[r²SCAN] hexagonal antiperovskite Ba₃SbN: modulus of elasticity in shear = 13 GPa, Young's modulus E = 34 GPa